Calculated properties

Ba2 Br1 H3(0001) in #164, outermost layer a half-occupied layer of Br, subsurface Ba, from the bulk band edges
functional: HSE06
surface electron affinity: 2.2 eV

Cd1 Hg2 Se3 in #9
functional: GW (G0W0@HSE06)
calculated VBM–CBM gap: 0.5 eV